Simulation summary

Within PBEsol, monoclinic HfZr3Si4C8 in No. 8 is found to have a unit-cell volume (32 atoms) of 405.1 Å³. orthorhombic La3Zn2Sn2 in No. 71 was studied in r2SCAN, where its unit-cell volume (Z = 2) equals 401.1 Å³. orthorhombic Y5Mg13Cu5 in No. 63 was studied in r2SCAN, where its unit-cell volume (Z = 4) equals 2006 Å³. Within PBE, monoclinic Y2Sc3N5 in No. 12 is found to have a unit-cell volume (Z = 2) of 257.2 Å³ and a volume per atom of 12.86 Å³.